Simulation summary

Formula	Symmetry	Case	Theory	Remark	Result
La2NiGa2	C2/m	-	r²SCAN	-	abs. cross section per particle volume (small sphere in water, 400–700 nm) 17 μm²/μm³; abs. cross section per particle volume (small sphere in water, 700–1350 nm) 5.9 μm²/μm³
PbAl₂S₄	I422	-	r²SCAN	-	directionally averaged hole effective mass (harmonic mean) 1.169 m0
CoNi₂Ga	P4/mmm	-	PBEsol+DMFT	-	highest long-lived on-site d-electron moment in the paramagnetic (PM) phase 0.868 μ_B; maximum equal-time d-shell moment 1.569 μ_B; effective mass enhancement 2.211
CsBr2	I4/mmm	(110) surface, 13.8 Å film	r²SCAN	-	surface ionisation energy 5.84 eV
Ti4CoCu8Al3	P4/mmm	at 16 GPa	PBEsol+SOC	-	magnetization M 0.18 μB/atom
C2H3Cl3GaN	Pnma	-	r2SCAN with spin–orbit coupling	-	r²SCAN energy gap with spin-orbit interaction 5.58 eV
ScBi₂S₄Cl	C2/m	-	PBEsol	doubtful: it relaxed to a cell whose proportions differ from the given one's by over 8%	lowest ω_opt(Γ) (< 0 if imaginary) 41.70 cm⁻¹
YHf₄Rh₅	P4/mmm	-	r²SCAN	metallic, and in good metals electrons carry most of the heat	Pugh ratio (K/G) 4.41; longitudinal wave velocity 4.11 km s⁻¹; vt 1.72 km s⁻¹; Debye sound velocity vD 1.94 km s⁻¹; θ_Debye 221 K; minimum phonon thermal conductivity 0.61 W m⁻¹ K⁻¹
MgK₂ZnH₄F₂	I4/mmm	-	MS-PBEl	-	heat of formation -1.04 eV atom⁻¹
CuPd2S4	Cmmm	-	r²SCAN	-	real relative permittivity (n² − k²) at 633 nm 1.9; Im(ε) at 633 nm 23
Ca₂Ag₆In	P-3m1	-	r²SCAN	-	ρλ along the worst axis 18.5 ×10⁻¹⁶ Ω m²
Tl4I3F	Immm	-	r2SCAN+rVV10	-	nearest-neighbour Tl–F distance 2.60 Å; nearest-neighbour Tl–I distance 3.42 Å
C₁₄H₁₄F₃NO₂	P-1	-	r2SCAN+rVV10 shifted to the HSE06 gap	-	direct absorption onset at α = 1 μm⁻¹ 5.29 eV; computed optical absorption onset relative to Eg 0.00 eV; direct absorption onset at α = 10 μm⁻¹ 5.55 eV; absorption coefficient at 589 nm from direct transitions 0.00 per μm; ideal PCE at 0.5 μm absorber thickness (direct transitions only) 0.0 %
Zn₃InAlSe₆	R3	-	r2SCAN+rVV10 and r2SCAN	-	largest thickness-shear coupling k² 1.0 %; maximum effective transverse piezoelectric stress constant of a clamped thin film 0.17 C/m²; highest figure of merit for piezoelectric energy harvesting 0.37 GPa
Li₆BiSb	Pmmn	2 + 2 superlattice	PET-MAD-S 1.6 (machine-learned potential)	-	shear modulus (VRH average) 23.68 GPa; VRH Young's modulus 56.33 GPa; VRH Poisson's ratio 0.189; polycrystalline P-wave velocity 3.800 km s⁻¹; polycrystalline shear wave velocity 2.353 km s⁻¹; elastic-constant Debye temperature TD 294.4 K
V₄N	Pm-3m	+0.5% biaxial strain in the (110) plane	r²SCAN	-	DOS near EF (about ±0.2 eV) 1.121 states/eV per atom; E_strain -0.387 meV per atom; mean biaxial stress (tension positive) -1.272 GPa